Computed values

Compound & Symmetry & Case & Method & Remark & Result \\
\hline
Ag(C4H4N2)(NO2) & C2/c & electrons & HSE06 with spin–orbit coupling & - & Seebeck coefficient at 900 K (doping 1e+18 per cm³) -720 μV/K; Seebeck coefficient at 900 K (doping 1e+19 per cm³) -522 μV/K; Seebeck coefficient at 900 K (doping 1e+20 per cm³) -327 μV/K; Seebeck coefficient at 900 K (doping 1e+21 per cm³) -151 μV/K \\
InHg2CuS4 & Pmn2_1, orthorhombic & p-type carriers & r²SCAN with spin–orbit coupling & The undoped crystal's own electrons and holes change the coefficient by 10 μV/K or more up to 10¹⁹ per cm³ at 300 K, up to 10²⁰ at 600 K and up to 10²⁰ at 900 K, and the second set's often at heavier doping and lower temperature too. Those values, of which some even have their sign reversed, hang on the gap, and on giving electrons and holes the same relaxation time. r2SCAN usually makes a gap too narrow. HSE06 gives these bands a gap of 0.73 eV & Seebeck coefficient at 900 K (doping 1e+18 per cm³) -80 μV/K; Seebeck coefficient at 900 K (doping 1e+19 per cm³) -66 μV/K; Seebeck coefficient at 900 K (doping 1e+20 per cm³) 115 μV/K; Seebeck coefficient at 900 K (doping 1e+21 per cm³) 151 μV/K \\
CuYOS & P4/nmm, tetragonal & electrons in the conduction band & r²SCAN with spin–orbit coupling & - & Seebeck coefficient at 900 K (doping 1e+18 per cm³) -532 μV/K; Seebeck coefficient at 900 K (doping 1e+19 per cm³) -336 μV/K; Seebeck coefficient at 900 K (doping 1e+20 per cm³) -162 μV/K; Seebeck coefficient at 900 K (doping 1e+21 per cm³) -80 μV/K \\
Pt2NiGe & Fmmm & holes & r²SCAN with spin–orbit coupling & The undoped crystal's own electrons and holes change the coefficient by 10 μV/K or more up to 10²¹ per cm³ at 300 K, up to 10²¹ at 600 K and up to 10²¹ at 900 K, and the second set's often at heavier doping and lower temperature too. Those values, of which some even have their sign reversed, hang on the overlap, and on giving electrons and holes the same relaxation time. HSE06 gives these bands no gap & Seebeck coefficient at 900 K (doping 1e+18 per cm³) -9 μV/K; Seebeck coefficient at 900 K (doping 1e+19 per cm³) -9 μV/K; Seebeck coefficient at 900 K (doping 1e+20 per cm³) -6 μV/K; Seebeck coefficient at 900 K (doping 1e+21 per cm³) 20 μV/K \\
stillwellite-type barium borophosphate & - & p-type carriers & r²SCAN with spin–orbit coupling & - & Seebeck coefficient at 900 K (doping 1e+18 per cm³) 730 μV/K; Seebeck coefficient at 900 K (doping 1e+19 per cm³) 532 μV/K; Seebeck coefficient at 900 K (doping 1e+20 per cm³) 333 μV/K; Seebeck coefficient at 900 K (doping 1e+21 per cm³) 132 μV/K \\
Pd2Ni2TiZrHfAs4 & Pm, monoclinic & p-type carriers & HSE06 with spin–orbit coupling & - & Seebeck coefficient at 900 K (doping 1e+18 per cm³) -7 μV/K; Seebeck coefficient at 900 K (doping 1e+19 per cm³) -6 μV/K; Seebeck coefficient at 900 K (doping 1e+20 per cm³) 2 μV/K; Seebeck coefficient at 900 K (doping 1e+21 per cm³) 44 μV/K \\
monoclinic copper germanium sulphide & - & electrons in the conduction band & HSE06 with spin–orbit coupling & - & Seebeck coefficient at 900 K (doping 1e+18 per cm³) -525 μV/K; Seebeck coefficient at 900 K (doping 1e+19 per cm³) -337 μV/K; Seebeck coefficient at 900 K (doping 1e+20 per cm³) -197 μV/K; Seebeck coefficient at 900 K (doping 1e+21 per cm³) -95 μV/K \\
Mg4GeSi & P4/mmm, tetragonal & electrons in the conduction band & HSE06 with spin–orbit coupling & - & Seebeck coefficient at 900 K (doping 1e+18 per cm³) -34 μV/K; Seebeck coefficient at 900 K (doping 1e+19 per cm³) -220 μV/K; Seebeck coefficient at 900 K (doping 1e+20 per cm³) -200 μV/K \\
Y2GeO5 (yttrium oxyorthogermanate) & Pnma, orthorhombic & p-type carriers & r²SCAN with spin–orbit coupling & - & Seebeck coefficient at 900 K (doping 1e+18 per cm³) 816 μV/K; Seebeck coefficient at 900 K (doping 1e+19 per cm³) 618 μV/K; Seebeck coefficient at 900 K (doping 1e+20 per cm³) 419 μV/K; Seebeck coefficient at 900 K (doping 1e+21 per cm³) 217 μV/K \\
NbLi5O5 & C2/m, monoclinic & p-type carriers & HSE06 with spin–orbit coupling & - & Seebeck coefficient at 900 K (doping 1e+18 per cm³) 851 μV/K; Seebeck coefficient at 900 K (doping 1e+19 per cm³) 653 μV/K; Seebeck coefficient at 900 K (doping 1e+20 per cm³) 455 μV/K; Seebeck coefficient at 900 K (doping 1e+21 per cm³) 260 μV/K \\
Bi2SrO4 & R-3m, rhombohedral & electrons in the conduction band & HSE06 with spin–orbit coupling & - & Seebeck coefficient at 900 K (doping 1e+18 per cm³) -791 μV/K; Seebeck coefficient at 900 K (doping 1e+19 per cm³) -593 μV/K; Seebeck coefficient at 900 K (doping 1e+20 per cm³) -394 μV/K; Seebeck coefficient at 900 K (doping 1e+21 per cm³) -194 μV/K \\
Zn4P6N12S & I-43m & electrons & HSE06 with spin–orbit coupling & - & Seebeck coefficient at 900 K (doping 1e+18 per cm³) -673 μV/K; Seebeck coefficient at 900 K (doping 1e+19 per cm³) -476 μV/K; Seebeck coefficient at 900 K (doping 1e+20 per cm³) -286 μV/K; Seebeck coefficient at 900 K (doping 1e+21 per cm³) -139 μV/K \\
SnHgCu2Te2S2 & C2, monoclinic & electrons in the conduction band & HSE06 with spin–orbit coupling & - & Seebeck coefficient at 900 K (doping 1e+18 per cm³) -280 μV/K; Seebeck coefficient at 900 K (doping 1e+19 per cm³) -227 μV/K; Seebeck coefficient at 900 K (doping 1e+20 per cm³) -134 μV/K \\
Bi2MgCaBa & Cmc2_1, orthorhombic & electrons in the conduction band & r²SCAN with spin–orbit coupling & The undoped crystal's own electrons and holes change the coefficient by 10 μV/K or more up to 10¹⁸ per cm³ at 300 K, up to 10¹⁹ at 600 K and up to 10²⁰ at 900 K, and the second set's often at heavier doping and lower temperature too. Those values hang on the gap, and on giving electrons and holes the same relaxation time. r2SCAN usually makes a gap too narrow. HSE06 gives these bands a gap of 0.11 eV & Seebeck coefficient at 900 K (doping 1e+19 per cm³) -70 μV/K; Seebeck coefficient at 900 K (doping 1e+20 per cm³) -150 μV/K; Seebeck coefficient at 900 K (doping 1e+21 per cm³) -74 μV/K \\
CaZnS2O8 & C2/m, monoclinic & electrons in the conduction band & HSE06 with spin–orbit coupling & - & Seebeck coefficient at 900 K (doping 1e+18 per cm³) -556 μV/K; Seebeck coefficient at 900 K (doping 1e+19 per cm³) -359 μV/K; Seebeck coefficient at 900 K (doping 1e+20 per cm³) -174 μV/K \\
SnZnCu2Te2Se2 & Fmm2, orthorhombic & p-type carriers & r²SCAN with spin–orbit coupling & The undoped crystal's own electrons and holes change the coefficient by 10 μV/K or more up to 10²⁰ per cm³ at 300 K, up to 10²⁰ at 600 K and up to 10²¹ at 900 K, and the second set's often at heavier doping and lower temperature too. Those values hang on the overlap, and on giving electrons and holes the same relaxation time. r2SCAN can close a real gap. HSE06 gives these bands a gap of 0.19 eV & Seebeck coefficient at 900 K (doping 1e+18 per cm³) 8 μV/K; Seebeck coefficient at 900 K (doping 1e+19 per cm³) 13 μV/K; Seebeck coefficient at 900 K (doping 1e+20 per cm³) 53 μV/K; Seebeck coefficient at 900 K (doping 1e+21 per cm³) 116 μV/K \\